DFT results

Mn2Co3Pt3 (P-4m2); MACE-MPA-0 (machine-learned potential); unit-cell volume 108.0 Å³; number of formula units Z 1